## MnCr2S4 [C2/m]
DFT-r2SCAN results
phonon contribution to the entropy (T = 50 K): 9.8 J/(mol K)
phonon contribution to the entropy (T = 100 K): 43.4 J/(mol K)
phonon contribution to the entropy (T = 200 K): 119.0 J/(mol K)
phonon contribution to the entropy (T = 298 K): 177.1 J/(mol K)
phonon contribution to the entropy (T = 600 K): 291.9 J/(mol K)
phonon contribution to the entropy (T = 1000 K): 379.4 J/(mol K)

## V4GaAlN2 [P-6m2]
DFT-r2SCAN results
distance to the convex hull: 46 meV/atom
cohesive energy (E_coh): 5.22 eV/atom
DOS at the Fermi level: 0.56 per eV per atom
unrenormalised electronic heat capacity coefficient: 10.64 mJ/(mol K²)
theoretical density: 5.86 g/cc

## CeMgNi4 [F-43m]
DFT-r2SCAN results
phonon contribution to the entropy (T = 50 K): 16.2 J/(mol K)
phonon contribution to the entropy (T = 100 K): 60.0 J/(mol K)
phonon contribution to the entropy (T = 200 K): 138.6 J/(mol K)
phonon contribution to the entropy (T = 298 K): 192.6 J/(mol K)
phonon contribution to the entropy (T = 600 K): 293.4 J/(mol K)
phonon contribution to the entropy (T = 1000 K): 369.0 J/(mol K)

## HfTiAs [Pnma]
DFT-r2SCAN results
distance to the convex hull: 0.0 meV/atom
cohesive energy (E_coh): 5.63 eV/atom
DOS at the Fermi level: 0.63 per eV per atom
unrenormalised electronic heat capacity coefficient: 4.44 mJ/(mol K²)
theoretical density: 9.64 g/cc
ΔHf (incl. SOC): -0.995 eV/atom